{"compound": "lithium cadmium indium telluride (LiCd2InTe4)", "space_group": "No. 121", "method": "HSE06", "magnetic moment [μB/formula unit]": 0.00}